* ordered Hf₀.₅Zr₀.₅O₂ (space group Pc), Sr-for-Hf substitution paired with a Mg-for-Hf substitution, long-range-ordered alloy: hybrid DFT (HSE06) (remark: the host may rearrange around Mg_Hf–Sr_Hf(-2)) trap level Et − Ev (2-/0) 1.13 eV, trap depth Ec − Et (2-/0) 4.46 eV, trap level Et − Ev (4-/2-) 2.01 eV, trap depth Ec − Et (4-/2-) 3.58 eV
* InSbF₆ (space group C2/m): hybrid DFT (HSE06) calculated minimum direct band gap 4.86 eV, calculated electronic band gap Eg with SOC included 4.24 eV, calculated smallest direct gap including spin–orbit coupling (SOC) 4.83 eV
* Ni₉Cu₃Ge₄Si₂ (space group P6̄2m): DFT (r2SCAN) formation energy -0.2 eV atom⁻¹
* KRbReBr₆ (space group F4̄3m): r2SCAN+SOC (remark: not the ground state; doubtful: it includes the strain energy of another functional's geometry) ΔE_mix vs. Fm3̄m Rb₂ReBr₆ and Fm3̄m K₂ReBr₆ 0.559 meV per atom
* Li₆TaBiO₈ (space group Fmm2), uniaxial [010] strain of -3%: DFT (PBEsol) (remark: doubtful) hole conductivity effective mass (directional harmonic mean) 2.478 mₑ
* LaPtSi₂ (space group R3̄m): PET-OMAD-S (machine-learned potential) V/N 19 Å³ per atom
* TlGdP₄O₁₂ (space group C2/c): DFT (r2SCAN) hull distance 0.0 meV per atom, energy of cohesion 5.50 eV atom⁻¹, calculated density 4.61 g/cm3, heat of formation with spin-orbit effects included -2.507 eV atom⁻¹
* FeB₂ (space group Pnma), P = 20 GPa: PBE0 calculated bandgap 1.9 eV
* MnRuO₄ (space group I4₁md), (101) facet, outermost layer Mn, subsurface O: DFT (r2SCAN) electron work function 3.6 eV
* InGaZnO₄ (space group P2/m), F interstitial paired with an Al-for-Ga substitution, long-range-ordered alloy: hybrid DFT (HSE06) (remark: Al_Ga–F_i(+1) can rearrange into a lower defect; Al_Ga–F_i can rearrange into a lower defect) total magnetic moment in charge state +1 2 μ_B
* germanium(100)/PdCu interface: DFT (r2SCAN) specific interface energy γi -0.36 J/m2
* BaAu₂S₂ (space group I4₁/amd), 300 K: r2SCAN+rVV10 lattice contribution to the thermal conductivity along a within one grain of size 100 nm 1.6 W/(m·K), intragrain lattice thermal conductivity along b for a grain size of 100 nm 1.6 W/(m·K), c-axis κph within one 100 nm crystallite 0.84 W/(m·K)